Computed values

ordered Ga₀.₅In₀.₅Bi (space group #156) by LDA -> unit cell volume (4 atoms) 133.5 Å³
Ti4HfCN4 (space group R3m) by r2SCAN+SOC -> conventional cell volume (hexagonal axes) 302.8 Å³, number of formula units Z 3
La6N2O2SeS3 (space group Cm) by SevenNet-0 (machine-learned potential) -> cell volume (28 atoms) 655.3 Å³
SiSn (space group Fm-3m) by GGA-PBEsol -> unit cell volume 173.5 Å³, number of atoms in the cell 8, volume per atom 21.69 Å³
thallium tantalum fluoride TlTaF₆ (space group #166) by LDA -> volume of the conventional unit cell (hexagonal axes) 361.1 Å³, number of formula units Z 3
Sc-Rh-Ga-Al compound ScRhGaAl₄ (space group #123) by OFR2 -> volume of the unit cell (Z = 1) 115.9 Å³
B2 CoAl (space group Pm-3m) by r²SCAN -> cell volume 22.63 Å³, number of atoms in the cell 2, volume per atom 11.32 Å³
titanium tin oxide Ti₂SnO₆ (space group #60) by r2SCAN+rVV10 -> unit-cell volume (Z = 4) 384.1 Å³, volume per atom 10.67 Å³